Calculated properties

* As2 Ga3 P1 [#44]: BLYP+D3(BJ) unit cell volume 268.0 Å³, number of atoms in the cell 12
* Cd1 La1 S1 Sb1 [#166]: MACE-MPA-0 (machine-learned potential) unit cell volume (hexagonal axes) 695.1 Å³, number of formula units Z 6, volume per atom 28.96 Å³
* F2 Mn1 [#125]: r²SCAN unit cell volume (12 atoms) 138.4 Å³
* CsInCl3 [I4/m]: GGA-PBE unit cell volume 3401 Å³, number of atoms in the cell 100
* Al2 Cl1 P1 [#31]: GGA-PBE (remark: doubtful) unit cell volume (8 atoms) 218.1 Å³
* Cu2 La1 Ni3 [#191]: LDA unit cell volume (Z = 1) 82.77 Å³
* Se1 Zn1 [#36]: Stillinger-Weber (force field) unit cell volume (8 atoms) 182.2 Å³, volume per atom 22.77 Å³
* Cu1 Fe5 Se6 [#148]: GGA-PBE unit cell volume (hexagonal axes, 36 atoms) 579.2 Å³
* Ru5 Ti2 [#166]: GGA-PBEsol (remark: doubtful: it relaxed to a cell whose proportions differ from the given one's by over 8%) unit cell volume (hexagonal axes, 21 atoms) 294.1 Å³
* MgPb5Se2Te4 [P3m1]: GGA-PBEsol unit cell volume 449.9 Å³, number of atoms in the cell 12
* P3 Pd3 Sr2 [#71]: r²SCAN unit cell volume 612.2 Å³, number of formula units Z 4
* Sr2EuTaO6 [R-3]: r²SCAN unit cell volume (hexagonal axes, Z = 3) 435.3 Å³
* Cu3 Ga2 In1 Te6 [#8]: r²SCAN unit cell volume (Z = 2) 681.6 Å³
* Tl2BiOF5 [I4mm]: PBE0 unit cell volume (18 atoms) 382.4 Å³
* F4 K2 Pd1 [#139]: PET-MAD-S 1.6 (machine-learned potential) unit cell volume (14 atoms) 239.0 Å³
* Cl1 In1 Se1 [#156]: r2SCAN+D3(BJ) unit cell volume (Z = 1) 79.71 Å³, volume per atom 26.57 Å³
* Ba7 Ge1 O32 Sr8 [#1]: r²SCAN unit cell volume 751.2 Å³, number of formula units Z 1
* Mg2 Mo1 N4 Zr1 [#10]: r²SCAN unit cell volume (Z = 1) 84.84 Å³
* Mn1 Na1 O5 P1 [#2]: GGA-PBEsol unit cell volume (16 atoms) 165.9 Å³
* As1 La1 N1 Ru1 [#129]: GGA-PBEsol unit cell volume 135.5 Å³, number of formula units Z 2, volume per atom 16.94 Å³
* Br6 Mg1 Pa1 [#12]: r2SCAN+rVV10 unit cell volume 509.3 Å³, number of formula units Z 2, volume per atom 31.83 Å³
* kesterite Cu2ZnGeS4 [I-4]: PET-MAD-S 1.6 (machine-learned potential) unit cell volume (16 atoms) 297.0 Å³
* Ba1 In2 N2 Sr1 [#74]: WC unit cell volume 526.3 Å³, number of atoms in the cell 24, volume per atom 21.93 Å³
* Fe1 O9 Se3 [#9]: r2SCAN+U unit cell volume 785.7 Å³, number of atoms in the cell 52, volume per atom 15.11 Å³